Simulation summary

Q: What does r²SCAN give for a dilute Cu impurity in Zr2NbC3 (P6_3/mmc)?
A: The heat of solution of Cu is 2.14 eV, the heat of solution of Cu at saturation is 2.14 eV, the change of volume by one atom of Cu is 10.2 Å³ and the excess of the heat at saturation over that from the element is 0.00 eV.